Al2 La3 Zn1 in P4/mmm, No. 123 by r2SCAN => mean Bader charge (La) 1.11 e, mean Bader charge (Zn) -1.04 e, mean Bader charge (Al) -1.15 e
AlSiSe in R-3m by r2SCAN+rVV10 => electron mass (in the ab plane) 0.57 m_e, electron mass (along c) 0.69 m_e
Mn3 O12 Si3 V2 in P-1, No. 2 by r2SCAN+U => calculated least direct gap 1.35 eV
lithium gallosilicate bromide sodalite (Li4Ga3Si3O12Br), at 600 kelvin by r2SCAN => median free path (heat carriers) 40 nm, median speed (heat carriers) 2.9 km/s, median lifetime (heat carriers) 12 ps
NbP(101) on top of VFeSb(110) by r2SCAN+rVV10 with HSE06 band edges (remark: this method failed a lab check: a barrier's change between two metals on one substrate) => electron barrier 0.58 eV, hole barrier 0.87 eV
FeNi6Pd in P4/mmm by r2SCAN => mean Bader basin volume (Fe) 10.1 Å³, mean Bader basin volume (Ni) 10.9 Å³, mean Bader basin volume (Pd) 14.6 Å³
Ac2 Rb3 S6 Sc1 in C2/m, No. 12 by r2SCAN+rVV10 => field gradient Vzz (Sc) 0.19 ×10²¹ V/m², field gradient's asymmetry (Sc) 0.03, quadrupole coupling size (Sc) 1.01 MHz, highest NQR line (Sc) 0.217 MHz, field gradient Vzz (Ac) 19.2 ×10²¹ V/m², field gradient's asymmetry (Ac) 0.01
CaAuSb in P63mc, (0001) surface, ending in Au over Sb and, on the other side, ending in Ca over Sb by r2SCAN => mean surface energy 1.03 J/m², mean tensile surface stress averaged over directions -0.3 N/m